| Compound | Space group | Case | Theory | Remark | Result | experimental value |
|---|---|---|---|---|---|---|
| Mg3(PO4)2·8H2O | C2/m | - | r2SCAN+rVV10 | - | calculated density 2.33 g/cm³; ΔE vs. competing phases -7 meV per atom; cohesive energy 4.31 eV atom⁻¹ | density = 2.195 g/cm³ (bobierrite) |
| amorphous As41Te59 (at.%) | - | - | r2SCAN+rVV10 | - | mass density (ρ) 5.383 g/cm³; ⟨CN⟩ 2.493; average bond distance 2.659 Å; formation energy per atom 0.116 eV atom⁻¹ | - |
| Na8Li2H(CH3)(CN2)4 | P-1 | - | r2SCAN+rVV10 | - | calculated density 1.96 g/cm³; ΔE vs. competing phases 51 meV per atom; cohesive energy 4.15 eV atom⁻¹ | - |
| NaPd2H | Fd-3m | - | r²SCAN | - | calculated density 6.189 g/cm³; mean nearest-neighbour (NN) spacing 2.123 Å; cell parameter a 7.981 Å; mean bond length between the Na site and its 20 nearest neighbours 3.368 Å | - |
| Zr2Sc2Co3Ga | P4mm | (2,2) superlattice | PBEsol | - | calculated density 6.777 g/cm³; mean nearest-neighbour (NN) spacing 2.708 Å; cell parameter a 3.130 Å; c lattice constant 12.98 Å; average distance from Sc to its 13 nearest neighbors 2.879 Å; average distance from Zr to its 13 nearest neighbors 2.899 Å | - |
| Pd3CuO | Pm-3m | - | PBEsol | - | calculated density 9.790 g/cm³; mean nearest-neighbour (NN) spacing 2.206 Å; cell parameter a 4.074 Å; mean bond length between the Pd site and its 2 nearest neighbours 2.037 Å | - |
| AgNi2GaF8 | Cmmm | - | r2SCAN+U | - | calculated density 5.05 g/cm³ | - |
| BaAgZnO3 | Cmcm | - | r²SCAN | - | calculated density 6.06 g/cm³; ΔE vs. competing phases 31 meV per atom; cohesive energy 4.08 eV atom⁻¹ | - |
| amorphous Zr54Al46 oxynitride with 45% N | - | - | r2SCAN+rVV10 | a learned potential made the glass | mass density (ρ) 4.602 g/cm³; elastic modulus 155.457 GPa; average coordination number of the cations 5.144; average bond distance 2.038 Å; formation energy per atom -2.518 eV atom⁻¹ | - |
| Ni4ZnCuAl2 | Cmmm | - | PBEsol | - | calculated density 7.611 g/cm³; mean nearest-neighbour (NN) spacing 2.479 Å; cell parameter a 5.282 Å; b-axis length 6.534 Å; c lattice constant 5.281 Å; mean bond length between the Ni site and its 12 nearest neighbours 2.534 Å | - |
| TaVSe4 | P2/m | - | rev-vdW-DF2 | - | calculated density 7.195 g/cm³; mean nearest-neighbour (NN) spacing 2.533 Å; cell parameter a 5.959 Å; b-axis length 3.435 Å; c lattice constant 6.177 Å; lattice parameter β (conventional cell) 90.03 ° | - |
| La12Ni6Cd | Im-3 | - | r²SCAN | - | calculated density 6.65 g/cm³; ΔE vs. competing phases -13 meV per atom; cohesive energy 4.26 eV atom⁻¹; DOS(E_F) 0.93 per eV per atom | - |
| ScInS3 | I41/amd | - | r2SCAN+rVV10 | - | calculated density 3.68 g/cm³; ΔE vs. competing phases 34 meV per atom; cohesive energy 4.68 eV atom⁻¹ | - |
| Sc7Rh2Te2 | Imm2 | - | r²SCAN | - | calculated density 5.31 g/cm³; ΔE vs. competing phases 4 meV per atom; cohesive energy 4.87 eV atom⁻¹; DOS(E_F) 0.74 per eV per atom | - |
| BaTbCuTeS2 | Pnma | - | r²SCAN | - | calculated density 5.98 g/cm³; ΔE vs. competing phases 20 meV per atom | - |
| ScMn6AlGe5 | P-6m2 | - | r²SCAN | - | calculated density 6.68 g/cm³; ΔE vs. competing phases 26 meV per atom; cohesive energy 3.86 eV atom⁻¹; DOS(E_F) 0.44 per eV per atom | - |
| amorphous Ag5Sb45Se50 (at.%) | - | - | r2SCAN+rVV10 | a learned potential made the glass | mass density (ρ) 5.50 g/cm³ | - |
| amorphous Sb22Ge19Se59 | - | - | a learned potential | - | mass density (ρ) 4.739 g/cm³; number density of atoms 32.736 atoms/nm³; ⟨r⟩ 2.707 | - |
| HfAsSe | Immm | - | r²SCAN | - | calculated density 9.14 g/cm³; ΔE vs. competing phases 7 meV per atom; cohesive energy 5.14 eV atom⁻¹; DOS(E_F) 0.14 per eV per atom | - |
| Ca2Cu3ZnAs4 | P-4m2 | - | r²SCAN | - | calculated density 5.82 g/cm³ | - |
| amorphous Si37As6Te57 | - | - | r2SCAN+rVV10 | a learned potential made the glass | mass density (ρ) 4.255 g/cm³; elastic modulus 19.6 GPa; ⟨CN⟩ 2.81; average bond distance 2.514 Å; formation energy per atom 0.0342 eV atom⁻¹ | - |
| SrLaCuS3 | Cmcm | - | r²SCAN | - | calculated density 4.49 g/cm³ | - |
| amorphous (HfO2)0.765(Ta2O5)0.123(La2O3)0.111 | - | - | r2SCAN+rVV10 | a learned potential made the glass | mass density (ρ) 8.668 g/cm³; elastic modulus 125.315 GPa; average coordination number of the cations 6.622; average bond distance 2.173 Å; formation energy per atom -3.608 eV atom⁻¹ | - |
| Li2CuAs | F-43m | - | r²SCAN | - | calculated density 4.84 g/cm³; ΔE vs. competing phases 48 meV per atom; cohesive energy 3.02 eV atom⁻¹ | - |
| Ba2SiTe5 | Cm | - | r2SCAN+rVV10 | - | calculated density 5.07 g/cm³ | - |
| amorphous (SiO2)0.742(Sc2O3)0.151(Al2O3)0.107 | - | - | a learned potential | - | mass density (ρ) 2.593 g/cm³; number density of atoms 71.950 atoms/nm³; average coordination number of the cations 4.391 | - |
| Zr6N5 | R-3m | - | r²SCAN | - | calculated density 7.06 g/cm³; ΔE vs. competing phases 13 meV per atom; cohesive energy 7.06 eV atom⁻¹; DOS(E_F) 0.47 per eV per atom | - |
| CaAl2TaS6 | P21 | - | r²SCAN | - | calculated density 3.26 g/cm³; ΔE vs. competing phases 38 meV per atom; cohesive energy 4.96 eV atom⁻¹ | - |
| ordered HfGe0.25Si0.75 | P21/m | - | r²SCAN | - | calculated density 10.50 g/cm³; ΔE vs. competing phases 6 meV per atom; cohesive energy 6.23 eV atom⁻¹; DOS(E_F) 0.18 per eV per atom | - |
| ZnGa2TiO6 | R-3m | - | r²SCAN | - | calculated density 4.88 g/cm³; ΔE vs. competing phases 181 meV per atom; cohesive energy 5.11 eV atom⁻¹ | - |
| ordered Zn0.75Cd0.25S0.25Se0.5Te0.25 | P1 | - | PBEsol | - | calculated density 5.383 g/cm³; mean nearest-neighbour (NN) spacing 2.427 Å; cell parameter a 5.789 Å; b-axis length 5.794 Å; c lattice constant 7.039 Å; average distance from Zn to its 4 nearest neighbors 2.466 Å | - |
| Ag4PbP12 | P21/c | - | r²SCAN | - | calculated density 4.82 g/cm³; ΔE vs. competing phases 33 meV per atom; cohesive energy 3.27 eV atom⁻¹ | - |